cesium antimony chloride (Cs₃Sb₂Cl₉) in No. 62 by r2SCAN+rVV10 → cell volume V (Z = 4) 1776 Å³